As1 Cs1 S2 Sc2 [P-3m1, no. 164] by r2SCAN+rVV10 -> cell volume V (6 atoms) 142.9 Å³
Nb2In [I4/mmm] by HISS -> cell volume V 114.6 Å³, number of atoms in the cell 6
Ce1 O4 Sn1 [P4/mmm, no. 123] by DFT-r2SCAN -> cell volume V 73.43 Å³, number of atoms in the cell 6
H1 In1 Ni3 [Pm-3m, no. 221] by DFT-r2SCAN -> cell volume V 51.85 Å³, number of formula units Z 1
Cu4 F1 O4 [C2/c, no. 15] by DFT-r2SCAN -> cell volume V (Z = 4) 404.3 Å³
Cu1 Ge1 P1 Te1 [R3m, no. 160] by DFT-HSE06 -> cell volume V (hexagonal axes) 277.3 Å³, number of formula units Z 3
Br6 K1 La1 Pu1 [P-31c, no. 163] by r2SCAN+rVV10 -> cell volume V 683.8 Å³, number of atoms in the cell 18
KSrIrH6 [F-43m] by DFT-r2SCAN -> cell volume V (Z = 4) 463.7 Å³
Au1 Bi3 Co1 Cu1 [P-3m1, no. 164] by DFT-PBEsol -> cell volume V 255.4 Å³, number of atoms in the cell 12, volume per atom 21.29 Å³
LaOsAl4 [Pmma] by DFT-PBEsol -> cell volume V 228.5 Å³, number of atoms in the cell 12, volume per atom 19.04 Å³
O4 W1 Zr1 [P4/mmm, no. 123] by DFT-PBEsol -> cell volume V (Z = 1) 61.69 Å³, volume per atom 10.28 Å³
Al3 K1 P4 Sn1 [R3m, no. 160] by r2SCAN+rVV10 -> cell volume V (hexagonal axes, 27 atoms) 620.7 Å³
Ca5 Co2 N6 [C2/c, no. 15] by DFT-r2SCAN -> cell volume V (52 atoms) 746.2 Å³
1T-SiS2 by DFT-r2SCAN -> cell volume V 58.14 Å³, number of atoms in the cell 3
B24 Ir1 Ti11 [R-3m, no. 166] by DFT-r2SCAN -> cell volume V (hexagonal axes, Z = 3) 922.3 Å³
Al6 Co1 Rh5 [Immm, no. 71] by DFT-r2SCAN -> cell volume V (24 atoms) 311.5 Å³
S4 Se2 W3 [P3m1, no. 156] by rev-vdW-DF2 -> cell volume V (9 atoms) 174.5 Å³
As3 Ga5 In1 P3 [Pmm2, no. 25] by DFT-r2SCAN -> cell volume V (Z = 1) 268.0 Å³
Fe3 Pd5 Pt2 [P4/mmm, no. 123] by SevenNet-l3i5 (machine-learned potential) -> cell volume V 146.9 Å³, number of atoms in the cell 10
Pd1 Pt3 Se8 [R-3m, no. 166] by r2SCAN+D3(BJ) -> cell volume V (hexagonal axes) 804.4 Å³, number of formula units Z 3
Cl6 In1 Pu2 [P-31m, no. 162] by r2SCAN+rVV10 -> cell volume V (Z = 1) 293.4 Å³
F4 O1 W1 [P-1, no. 2] by BEEF-vdW -> cell volume V (Z = 4) 389.8 Å³, volume per atom 16.24 Å³
Heusler MnFe2Si by PET-OMat-S (machine-learned potential) -> cell volume V (Z = 4) 173.7 Å³
C2 Ca1 Co1 Fe1 [I-4m2, no. 119] by MS-PBEl -> cell volume V 116.8 Å³, number of formula units Z 2